InS [Pnnm], -4.5% biaxial strain in the (010) plane, other dimensions held
functional: DFT-r2SCAN
lowest optical phonon at the zone centre (negative if imaginary): 41.12 cm⁻¹
mean electronic relative permittivity: 8.712
long-wavelength refractive index (mean over directions): 2.952

Bi₂Pb₂Se₅ [P3̄m1]
functional: DFT-r2SCAN
electron-phonon coupling λ with 0.05 electrons per atom in r2SCAN: 0.45
logarithmic mean energy of the phonons that couple with 0.05 electrons per atom in r2SCAN: 6.9 meV
superconducting temperature by anisotropic theory with 0.05 electrons per atom in r2SCAN: 0.5 K
superconducting temperature with 0.05 electrons per atom in r2SCAN: 0.5 K

HfTaZnGa4Ge [Pmm2], spin-orbit: if heavy
functional: the Boltzmann equation for a metal (on r²SCAN's electron-phonon coupling, with PBEsol's spin-orbit correction)
phonon-limited resistivity at 300 K: 15.02 μΩ cm
phonon-limited resistivity at 300 K along the best direction in r2SCAN, with any correction for spin-orbit coupling: 10.31 μΩ cm
ratio of the highest to the lowest resistivity by direction in r2SCAN, with any correction for spin-orbit coupling: 3.44
mean free path of electrons at 300 K in r2SCAN, with any correction for spin-orbit coupling: 22.5 nm
Drude lifetime of the electrons at 300 K in r2SCAN, with any correction for spin-orbit coupling: 29.2 fs
resistivity at 300 K of a square wire 8 nm wide in r2SCAN, with any correction for spin-orbit coupling: 37.6 μΩ cm

Sn₃CaSe₄ [Pm]
functional: r²SCAN+rVV10
bulk over shear modulus: 1.88
longitudinal sound speed: 3.50 km/s
transverse sound speed: 1.96 km/s
mean sound speed: 2.18 km/s
Debye temperature: 216 K
minimum lattice thermal conductivity: 0.46 W/(m K)

RbSi [P-62m]
functional: evGW0@PBEsol
theoretical smallest direct gap: 2.596 eV

Bi3(Se2O5)(SeO3)3F [P21]
functional: DFT-HSE06
electronic permittivity: 3.70
refractive index: 1.92
birefringence: 0.055
reflectance below the gap: 0.100
electronic polarisability: 42.5 Å³ per formula unit

AgSrBaGe₃ [Fmmm]
functional: DFT-r2SCAN
interband ε2 (3 eV): 12
interband ε2 (5 eV): 6.4

AgTe₂Se [I4/mmm]
functional: r²SCAN+rVV10
formation energy: -0.04 eV per atom